Computed values

Compound & Space group & Method & Result \\
\hline
TiSiO$_{4}$ (titanium orthosilicate) & R-3m, #166 & DFT (PBE) & unit cell volume (hexagonal axes) 740.9 Å³; number of atoms in the cell 36 \\
Ta$_{2}$NbSiC$_{4}$ & P3m1, #156 & DFT (r2SCAN) & unit cell volume 105.6 Å³; number of atoms in the cell 8 \\
Sc$_{2}$InAlN$_{4}$ & Cmmm, #65 & r2SCAN+rVV10 & unit cell volume 175.0 Å³; number of formula units Z 2; volume per atom 10.94 Å³ \\
Lu$_{2}$Se$_{3}$ (lutetium(III) selenide) & R-3c, #167 & AM05 & unit cell volume (hexagonal axes) 798.1 Å³; number of atoms in the cell 30 \\
TaB$_{3}$ & C2/m, #12 & DFT (r2SCAN) & unit cell volume 157.3 Å³; number of formula units Z 4 \\
Al$_{2}$GeO$_{5}$ & Cmcm, #63 & DFT (r2SCAN) & unit cell volume 315.2 Å³; number of formula units Z 4 \\
Ge3N4 & P31c & SevenNet-l3i5 (machine-learned potential) & unit cell volume 357.3 Å³; number of formula units Z 4 \\
V$_{3}$O$_{2}$N$_{2}$H & P-6m2, #187 & DFT (PBE) & unit cell volume 66.72 Å³; number of atoms in the cell 8 \\
Cd$_{2}$Zn$_{6}$Se$_{5}$STe$_{2}$ & Cm, #8 & DFT (r2SCAN) & unit cell volume 806.2 Å³; number of atoms in the cell 32 \\
GaB$_{2}$P$_{3}$ & Imm2, #44 & MACE-MPA-0 (machine-learned potential) & unit cell volume 167.7 Å³; number of formula units Z 2 \\
MgCd2S3 & P3m1 & DFT (PBEsol) & unit cell volume 287.9 Å³; number of atoms in the cell 12 \\
SrZn$_{2}$Al & Cmcm, #63 & DFT (r2SCAN) & unit cell volume (16 atoms) 356.8 Å³ \\
C22H24Cd2N6O14 & P-1 & r2SCAN+rVV10 & unit cell volume 638.5 Å³; number of atoms in the cell 68 \\
TiMoN & I4$_{1}$md, #109 & MACE-MPA-0 (machine-learned potential) & unit cell volume 145.8 Å³; number of formula units Z 4 \\
BiGaS$_{3}$ & Cm, #8 & r2SCAN+rVV10 & unit cell volume 497.6 Å³; number of formula units Z 4 \\
Al$_{7}$InO$_{12}$ & Pm, #6 & r2SCAN+rVV10 & unit cell volume 217.5 Å³; number of formula units Z 1; volume per atom 10.88 Å³ \\
La$_{2}$FeGaO$_{6}$ & R-3, #148 & DFT (PBE) & unit cell volume (hexagonal axes) 370.1 Å³; number of formula units Z 3; volume per atom 12.34 Å³ \\
Mg$_{2}$Hg$_{3}$Zn$_{2}$S$_{7}$ & R3m, #160 & DFT (PBEsol) & unit cell volume (hexagonal axes) 957.3 Å³; number of formula units Z 3 \\
DyCrB$_{4}$ & Pbam, #55 & DFT (r2SCAN) & unit cell volume 235.2 Å³; number of formula units Z 4 \\
CuAu-ordered AlGaAs2 & P-4m2 & DFT (PBE) & unit cell volume 95.14 Å³; number of atoms in the cell 4 \\
Ti$_{4}$FeNi & F-43m, #216 & DFT (r2SCAN) & unit cell volume (Z = 16) 1443 Å³; volume per atom 15.03 Å³ \\
Ce$_{2}$Pt$_{8}$P & Amm2, #38 & DFT (r2SCAN) & unit cell volume 404.4 Å³; number of formula units Z 2 \\
Cs$_{3}$LuCl$_{6}$ & P2$_{1}$/c, #14 & DFT (PBE) & unit cell volume (Z = 2) 784.0 Å³ \\
NaLuO2 & P63/mmc & PET-OMAD-S (machine-learned potential) & unit cell volume (8 atoms) 103.3 Å³ \\
MgCdHg$_{4}$Te$_{6}$ & P3m1, #156 & SevenNet-0 (machine-learned potential) & unit cell volume 437.3 Å³; number of atoms in the cell 12 \\
L12 ZrPt$_{3}$ & - & DFT (PBEsol) & unit cell volume 63.84 Å³; number of formula units Z 1 \\
Tl$_{3}$(B$_{12}$H$_{12}$)Cl & R-3m, #166 & DFT (r2SCAN) & unit cell volume (hexagonal axes) 955.1 Å³; number of formula units Z 3; volume per atom 11.37 Å³ \\
Au$_{4}$In$_{3}$Sn$_{3}$ & P2/c, #13 & hybrid DFT (HSE06) & unit cell volume (Z = 2) 480.4 Å³; volume per atom 24.02 Å³ \\
SrMgAu$_{5}$ & I-4m2, #119 & DFT (PBEsol) & unit cell volume 274.5 Å³; number of formula units Z 2 \\
CuAg$_{2}$Al$_{3}$O$_{6}$ & C2/m, #12 & DFT-LDA & unit cell volume (Z = 2) 247.1 Å³; volume per atom 10.29 Å³ \\
La$_{2}$Cu$_{3}$Al$_{5}$ & Ibam, #72 & DFT (r2SCAN) & unit cell volume (Z = 4) 768.0 Å³ \\
SrGaB2S6 & R-3 & SevenNet-0 (machine-learned potential) & unit cell volume (hexagonal axes, 30 atoms) 659.1 Å³ \\